Simulation summary

We ran G0W0+BSE on CSe2 [Pnma] and found that its binding energy of the lowest direct exciton is 1.435 eV, its energy of the lowest bright exciton is 3.117 eV and its refractive index at 589 nm with excitons is 2.138. We ran HSE06 on Cs2NaUBr6 [Fm-3m] and found that its theoretical band gap is 2.95 eV. We ran r²SCAN on monoclinic Ni4CuN [C2/c] and found that its unscreened plasma energy of free electrons is 2.88 eV, its least unscreened plasma energy over polarisations is 2.44 eV, its plasmonic quality −ε1/ε2 at 633 nm is 0.21, its sunlight absorbed by an opaque piece is 40 %, its daylight through a 10 nm film is 26 % and its width of hyperbolic range is 0.00 eV. We ran r2SCAN+U on the (110) surface of MgMnP2O7 [C2] and found that its surface energy is 0.60 J/m². When rhombohedral Zr5Ga2C3 [R-3m] is calculated with PET-MAD-S 1.6 (machine-learned potential), the bulk modulus is 134 GPa. We ran r²SCAN on monoclinic LaScW2C3 [Cm] and found that its bulk modulus is 158 GPa. When cubic AgCoCr4Se8 [F-43m] (at 600 K) is calculated with r²SCAN, the median free path (heat carriers) is 51 nm, the median speed (heat carriers) is 2.1 km/s and the median lifetime (heat carriers) is 18 ps. We ran OFR2 on hexagonal Ca2Zn3Al [P6_3/mmc] and found that its density of states within about 0.4 eV of the Fermi level is 0.381 states/eV per atom. We ran Boltzmann equation in r2SCAN on chalcopyrite CuAlS2 [I-42d] and found that its share of the lattice thermal conductivity that is tunnelling between modes at 300 K by the Boltzmann equation in r2SCAN is 1.81 %, its ratio of the best direction's lattice thermal conductivity to the worst's at 300 K by the Boltzmann equation in r2SCAN is 1.03, its lattice thermal conductivity in its worst direction at 300 K by the Boltzmann equation in r2SCAN is 6.90 W/(m K), its mean width of the phonons, as a share of their frequency, in r2SCAN at 300 K is 2.4 % and its mean lattice thermal conductivity at 300 K by the Boltzmann equation in r2SCAN is 7.05 W/(m K). We ran r2SCAN+rVV10 on orthorhombic Ir2PdCd3 [Cmmm] and found that its density of states within about 0.2 eV of the Fermi level is 0.478 states/eV per atom. We ran r2SCAN+U and HSE06 on trigonal Sr3Fe3TaSi2O14 [P321] (remark: signs depend on the cell's orientation) and found that its piezoelectric stress coefficient (e11) is -0.43 C/m² and its piezoelectric stress coefficient (e14) is 0.04 C/m². When orthorhombic VAlGe [Fdd2] is calculated with r²SCAN, the elastic constant (C11) is 266 GPa, the elastic constant (C12) is 64.6 GPa, the elastic constant (C13) is 21.3 GPa, the elastic constant (C22) is 329 GPa, the elastic constant (C23) is 14.8 GPa and the elastic constant (C33) is 282 GPa. We ran r²SCAN on a neutral Al-on-Sc antisite (site 3 of 4) in Sc9ZrAl2 [P4/mmm] (24-atom cell) and found that its mean outward shift of the defect site's first shell of neighbours is -0.066 Å and its largest shift of a host atom is 0.130 Å. When the (001) surface plane of β-K2SO4-type dirubidium tetrachlorocobaltate (outermost layer Rb, subsurface 2 Cl) is calculated with r2SCAN+U+rVV10, the outer atoms move out from slab middle (Rb) is -0.08 Å. When Mg7Si2O8(OH)6 [P63] (at 300 K) is calculated with r²SCAN, the median free path (heat carriers) is 22 nm, the median speed (heat carriers) is 4.6 km/s and the median lifetime (heat carriers) is 4.9 ps. We ran GW (G₀W₀@r2SCAN) on okayamalite (Ca2SiB2O7) and found that its theoretical band gap is 9.08 eV. When a single scandium impurity atom in beta-Mg17Al12 is calculated with r²SCAN (remark: it replaces Mg), the heat of solution at saturation is 0.52 eV and the change of volume is -3.8 Å³ per solute atom. We ran r²SCAN on tetragonal Ca2Pd5Zn2Sb [P4/mbm] and found that its plasma frequency is 3.40 eV, its rms Fermi velocity is 5.97 ×10⁵ m/s, its resistivity times mean free path is 27.9 ×10⁻¹⁶ Ω m², its lowest plasma frequency is 2.72 eV, its highest plasma frequency is 4.48 eV and its resistivity times mean free path along best axis is 17.8 ×10⁻¹⁶ Ω m². When Fr2InBr5 [I4mm] is calculated with r2SCAN+rVV10, the energy above hull is 35 meV/atom, the density is 4.84 g/cm³ and the formation energy with spin-orbit coupling is -1.533 eV/atom. We ran r2SCAN+U shifted to the HSE06 gap on triclinic V4O7F5 [P1] and found that its theoretical onset above band gap is 0.01 eV, its onset of direct absorption at 10 per μm is 2.58 eV, its direct absorption at 589 nm is 0.00 per μm and its efficiency of an ideal solar cell 0.5 μm thick by direct absorption is 11.1 %. We ran r2SCAN+rVV10 on monoclinic C18H10S2 [P2_1/c] and found that its energy above hull is 144 meV/atom, its cohesive energy is 5.57 eV/atom and its density is 1.57 g/cm³. We ran r2SCAN+rVV10 on rhombohedral NaTlBa2Br6 [R3] and found that its mean Bader basin volume (Na) is 9.9 Å³, its mean Bader basin volume (Tl) is 32.7 Å³, its mean Bader basin volume (Ba) is 29.1 Å³ and its mean Bader basin volume (Br) is 45.3 Å³. We ran r²SCAN on orthorhombic BaMgO2 [Pmma] and found that its density is 4.303 g/cm³ and its mean distance from Ba to its 6 nearest neighbours is 2.668 Å. When orthorhombic Bi3AlS6 [Cmc2_1] is calculated with r2SCAN+rVV10, the switching barrier upper bound is 271 meV/atom, the polar well depth upper bound is 210 meV/atom and the non-polar reference's energy above the crystal is 210 meV/atom.